Computed values

Calculations on MgCa (Pm-3m) with DFT (LDA) yield a volume of the conventional unit cell (Z = 1) of 57.71 Å³ and a volume per atom of 28.86 Å³.
Calculations on cubic MoCo2Zn (Fm-3m) with DFT-r2SCAN yield a cell volume V of 197.1 Å³ and a number of formula units Z of 4.
With DFT-PBEsol, we obtain for rhombohedral LiFe6SnGe3 (R3m) a cell volume (hexagonal axes) of 429.5 Å³, a number of formula units Z of 3 and a volume per atom of 13.02 Å³.
With PET-OMat-S (machine-learned potential), we obtain for B2 ZrRu (Pm-3m) a conventional cell volume of 34.99 Å³, a number of formula units Z of 1 and a volume per atom of 17.50 Å³.
Calculations on orthorhombic LaS2 (Pma2) with MACE-MPA-0 (machine-learned potential) yield a cell volume V of 276.5 Å³ and a number of atoms in the cell of 12.
Calculations on monoclinic W3VO8 (Cm) with DFT-PBEsol yield a unit-cell volume of 281.8 Å³ and a number of formula units Z of 2.
Calculations on hcp Mg with DFT-r2SCAN yield a volume of the unit cell of 45.11 Å³ and a number of atoms in the cell of 2.
With DFT-PBEsol, we obtain for orthorhombic Cs2PbO3 (Cmcm) a volume of the conventional unit cell of 529.7 Å³ and a number of formula units Z of 4.